At the rVV10 level, C10H10FeN4O10 [P-1] (at 3 GPa) shows a net spin moment of 0.11 μ_B/atom.